Simulation summary

VRuFe$_4$ [F$\bar{4}$3m], at the lattice parameters of TaRuFe$_4$ / PBEsol+DMFT / γ$_{el}$: 129.90 mJ/(mol K²)
CaY$_3$Pd$_{12}$ [P4/mmm] / r2SCAN meta-GGA / distance to the convex hull: 13 meV/atom / cohesion energy: 4.77 eV atom⁻¹ / DOS at the Fermi level: 0.49 per eV per atom / γ$_{band}$: 18.4 mJ/(mol K²) / calculated density: 9.58 g/cc
V$_{12}$CrGa$_3$ [Pmmm] / r2SCAN meta-GGA / distance to the convex hull: 30 meV/atom / cohesion energy: 4.43 eV atom⁻¹ / DOS at the Fermi level: 0.80 per eV per atom / γ$_{band}$: 30.1 mJ/(mol K²) / calculated density: 6.78 g/cc
Ni$_3$Rh$_{13}$ [Amm2] / PBEsol+DMFT at 600 K with a fixed double counting / magnetic-ion contribution to the states at the poorer edge of the DMFT gap (0 if there is no gap or a wide band sets it): 0.00 % / electronic heat capacity coefficient by DMFT: 82.6 mJ/(mol K²)